| crystal | symmetry | theory | result |
|---|---|---|---|
| orthorhombic BiO7Ru2Y | Imma | r²SCAN | electrons per atom (filled shells, Y 4d) 1.1; band centre from the valence band top (filled shells, Y 4d) -4.88 eV; electrons per atom (filled shells, Bi 6s) 1.8; band centre from the valence band top (filled shells, Bi 6s) -9.38 eV; electrons per atom (filled shells, Bi 6p) 1.2; band centre from the valence band top (filled shells, Bi 6p) -5.43 eV |
| monoclinic As2Bi2InPd7 | C2/m | r²SCAN | electrons per atom (filled shells, Pd 4d) 9.3; band centre from the Fermi level (filled shells, Pd 4d) -3.14 eV; electrons per atom (filled shells, In 5s) 1.2; band centre from the Fermi level (filled shells, In 5s) -5.94 eV; electrons per atom (filled shells, In 5p) 2.0; band centre from the Fermi level (filled shells, In 5p) -3.68 eV |
| orthorhombic INdO9V2 | Pbcm | r²SCAN | electrons per atom (filled shells, O 2p) 4.8; band centre from the valence band top (filled shells, O 2p) -2.16 eV |
| orthorhombic MoPdRb2S4 | Fddd | r2SCAN+rVV10 | electrons per atom (filled shells, Rb 4p) 6.0; band centre from the valence band top (filled shells, Rb 4p) -11.31 eV; electrons per atom (filled shells, Pd 4d) 9.1; band centre from the valence band top (filled shells, Pd 4d) -2.70 eV; electrons per atom (filled shells, Mo 4d) 5.0; electrons per atom (filled shells, S 3p) 4.6 |
| monoclinic InSb2Se6Tl3 | C2/m | r2SCAN+rVV10 | electrons per atom (filled shells, Sb 5s) 1.9; band centre from the valence band top (filled shells, Sb 5s) -8.16 eV; electrons per atom (filled shells, Sb 5p) 2.4; electrons per atom (filled shells, Se 4p) 4.5; band centre from the valence band top (filled shells, Se 4p) -2.64 eV |
| orthorhombic BePo2Rb2 | Ibam | r2SCAN+rVV10 | electrons per atom (filled shells, Rb 4p) 6.0; band centre from the valence band top (filled shells, Rb 4p) -11.26 eV; electrons per atom (filled shells, Po 6p) 4.7; band centre from the valence band top (filled shells, Po 6p) -1.33 eV |
| hexagonal AlCu2Y | P63/mmc | r²SCAN | electrons per atom (filled shells, Y 4d) 2.2; band centre from the Fermi level (filled shells, Y 4d) -2.31 eV; electrons per atom (filled shells, Cu 3d) 9.7; band centre from the Fermi level (filled shells, Cu 3d) -3.45 eV; electrons per atom (filled shells, Al 3p) 2.7; band centre from the Fermi level (filled shells, Al 3p) -2.68 eV |
| C10H16N2O4 | P21/c | r2SCAN+rVV10 | electrons per atom (filled shells, N 2p) 3.6; band centre from the valence band top (filled shells, N 2p) -3.95 eV |
| Rb2Ag2PuTe4 | C2/m | r2SCAN+rVV10 | electrons per atom (filled shells, Rb 4p) 6.0; band centre from the valence band top (filled shells, Rb 4p) -11.37 eV; electrons per atom (filled shells, Ag 4d) 9.9; band centre from the valence band top (filled shells, Ag 4d) -4.02 eV; electrons per atom (filled shells, Pu 6d) 2.4; electrons per atom (filled shells, Pu 5f) 5.2 |
| Sr3Cu4Zn4 | Immm | r²SCAN | electrons per atom (filled shells, Cu 3d) 9.9; band centre from the Fermi level (filled shells, Cu 3d) -3.02 eV; electrons per atom (filled shells, Zn 3d) 10; band centre from the Fermi level (filled shells, Zn 3d) -7.42 eV |
| orthorhombic BaGe2O5 | Cmce | r²SCAN | electrons per atom (filled shells, Ba 5p) 5.9; band centre from the valence band top (filled shells, Ba 5p) -10.49 eV; electrons per atom (filled shells, Ge 4s) 0.6; band centre from the valence band top (filled shells, Ge 4s) -7.66 eV; electrons per atom (filled shells, Ge 4p) 1.0; band centre from the valence band top (filled shells, Ge 4p) -4.55 eV |
| monoclinic Ba6I3PSe2 | C2/m | r2SCAN+rVV10 | electrons per atom (filled shells, Ba 5p) 6.0; band centre from the Fermi level (filled shells, Ba 5p) -14.81 eV; electrons per atom (filled shells, P 3p) 5.0; band centre from the Fermi level (filled shells, P 3p) -2.31 eV; electrons per atom (filled shells, Se 4p) 5.4; band centre from the Fermi level (filled shells, Se 4p) -3.85 eV |
| W2Cr4Al3C3 | C2/c | r²SCAN | electrons per atom (filled shells, C 2p) 3.2; band centre from the Fermi level (filled shells, C 2p) -5.47 eV |
| C15H13ClN2O3 | P-1 | r2SCAN+rVV10 | electrons per atom (filled shells, C 2p) 2.7; band centre from the valence band top (filled shells, C 2p) -5.37 eV; electrons per atom (filled shells, H 1s) 0.6; band centre from the valence band top (filled shells, H 1s) -6.34 eV; electrons per atom (filled shells, O 2p) 4.5; band centre from the valence band top (filled shells, O 2p) -4.50 eV |
| monoclinic AlMoO8W2 | P2/c | r2SCAN+U | electrons per atom (filled shells, O 2p) 5.0; band centre from the valence band top (filled shells, O 2p) -4.50 eV |
| monoclinic Au2Ba3Bi4 | C2/m | r2SCAN+rVV10 | electrons per atom (filled shells, Ba 5p) 6.0; band centre from the Fermi level (filled shells, Ba 5p) -14.16 eV; electrons per atom (filled shells, Au 5d) 9.8; band centre from the Fermi level (filled shells, Au 5d) -4.73 eV; electrons per atom (filled shells, Bi 6s) 1.8; band centre from the Fermi level (filled shells, Bi 6s) -11.08 eV |